## Rh4GaGe3 in No. 146, start: PBEsol
G0W0@PBEsol results
electron lifetime at 2 eV (G0W0 on PBEsol): 7.6 fs
hot-electron inelastic scattering length at 2 eV by G0W0 starting from PBEsol: 2.47 nm
quasihole lifetime at 2 eV from one-shot GW on top of PBEsol: 4.0 fs
PBEsol+G₀W₀ inelastic mean free path (IMFP) of 2 eV holes: 0.7 nm
hot-electron inelastic scattering length at 5 eV by G0W0 starting from PBEsol: 1.4 nm